Calculated properties

Calculations on RuPt [P4/mmm] with PET-OMAD-S (machine-learned potential) yield a unit-cell volume (2 atoms) of 28.23 Å³.
With r2SCAN, we obtain for Ba3GaN3HF [Cc] a unit-cell volume (Z = 4) of 654.8 Å³ and a volume per atom of 18.19 Å³.